DFT results

Q: What does r2SCAN+DMFT at 600 K with a fixed double counting give for Co<sub>3</sub>Ni<sub>4</sub>B<sub>3</sub> [P6<sub>3</sub>mc] (double counting: fixed, bands: r2scan, kelvin: 600)?
A: The magnetic-ion share of the DMFT DOS at the gap edge where that share is smaller (0 if gapless or if a wide band sets the gap) is 0.00 %.